Computed values

Within PBEsol, Ti4RuAu (P4/mmm) is found to have a cell volume V of 93.85 Å³ and a number of atoms in the cell of 6.
CrCo4Rh4 (Cm) was studied in MACE-MPA-0 (machine-learned potential), where its unit-cell volume (18 atoms) equals 228.1 Å³.
Within PBE, cadmium metastannate (CdSnO3) (R32) is found to have a volume of the unit cell (hexagonal axes) of 399.9 Å³ and a number of atoms in the cell of 30.
Within HISS, lutetium monosilicide (LuSi) (Cmcm) is found to have a unit-cell volume of 159.4 Å³ and a number of formula units Z of 4.